Q: What does r²SCAN+rVV10 give for CsAtF (I4/mmm)?
A: The conventional cell volume is 414.8 Å³ and the number of formula units Z is 4.

Q: What does DFT-PBE give for SnGe3Si8 (P3m1)?
A: The unit cell volume is 268.0 Å³ and the number of atoms in the cell is 12.

Q: What does r²SCAN+U give for MnNiO₇P₂ (C2)?
A: The unit cell volume (22 atoms) is 240.9 Å³.

Task: estimate the DFT-r2SCAN result for CNbSnTi (P-3m1).
Answer: unit cell volume (Z = 2) 123.2 Å³